DFT results

formula  space group  experiment  theory  C_V at 50 K [J/(mol K)]  C_V at 100 K [J/(mol K)]  C_V at 200 K [J/(mol K)]  C_V at 298 K [J/(mol K)]  C_V at 600 K [J/(mol K)]  C_V at 1000 K [J/(mol K)]
Ba4CoNbO8  No. 65  -  r2SCAN+U  69  157  253  295  333  343
manganese metagermanate (MnGeO3)  No. 15  -  r2SCAN+U  13.5  40.5  75.5  94.0  114.5  121.0
Cu4FeGe2S7  No. 5  -  r²SCAN  87  182  281  315  340  346
RbAuCl4  C2/c  -  r2SCAN+rVV10  66.0  102.6  131.4  140.4  147.0  148.8
Ba3Mn2S7  No. 139  -  r²SCAN  107  206  269  284  295  298
AgAuF6  No. 149  -  r²SCAN  50.4  98.4  149.6  171.2  191.2  196.8
MgGa2Te4  No. 166  -  r2SCAN+rVV10  75.6  126.7  158.9  167.3  172.9  173.6
Ag3PdF7  Cm  -  r²SCAN  85  151  216  242  265  271
Ag2BeGeS4  No. 82  -  r²SCAN  56.0  100.8  152.8  174.4  192.8  196.8
MgMn2F6  P42/mnm  -  r2SCAN+U  31.5  90.0  162.9  191.7  215.1  221.4
CsK4I5  No. 71  -  r2SCAN+rVV10  173  225  243  246  249  249
AgCuIn2Te4  I-4  -  r2SCAN+rVV10  98.4  158.4  187.2  193.6  198.4  199.2
LaCo3O6  C2/m  -  r2SCAN+U  19  51  125  175  226  241
K2MgZn2Se4  No. 12  -  r2SCAN+rVV10  89.1  162.9  205.2  215.1  222.3  223.2
Mg2NF  I41/amd  -  r²SCAN  6.4  26.0  60.4  77.2  93.2  97.2
Sr2GeAsN  P21/m  -  r²SCAN  41.5  78.5  105.0  114.0  121.5  123.5
Cs2Au2SnS4  No. 70  -  r2SCAN+rVV10  108.0  153.9  195.3  209.7  220.5  223.2
PtGeS4  C2/m  -  r2SCAN+rVV10  21.0  61.8  113.4  131.4  144.6  147.6
LaZrO2N  Pnma  -  r²SCAN  19.5  48.0  84.5  101.5  118.0  122.0
InHf2(PO4)3  No. 167  -  r²SCAN  76  148  243  302  391  425
zinc-blende gallium nitride (GaN)  No. 216  GaN (P63mc): heat capacity = 35.4 J/(mol K) (single crystal, 298 K, DSC)  r²SCAN  3.6  12.8  26.0  34.8  45.0  48.0
Ba3LaRhO6  R-3c  -  r²SCAN  58  126  206  238  264  271
Au3SbS3  No. 161  -  r²SCAN  77.0  111.3  148.4  161.7  170.8  173.6
Ru2VGa  No. 225  -  r²SCAN  14.8  52.4  83.2  91.6  97.6  99.2
KDy2Cl7  P21/c  -  r2SCAN+rVV10  87  166  221  236  246  248
La6Cu6O17  No. 149  -  r²SCAN  110  276  490  592  684  708
Ag2AlF5  No. 71  -  r²SCAN  48.0  91.2  144.0  168.0  190.4  196.0
LaInPO  No. 166  -  r²SCAN  24.8  52.8  80.4  90.0  97.2  98.8
InGa7O12  No. 2  -  r²SCAN  44  140  286  368  458  484
Cs2AgTaS4  No. 70  -  r2SCAN+rVV10  90.4  134.4  172.0  184.8  195.2  198.4
Ag2PdRuF8  P-1  -  r²SCAN  84  152  226  258  287  295
Zn3WN4  No. 121  -  r²SCAN  28.8  70.4  120.8  149.6  183.2  192.8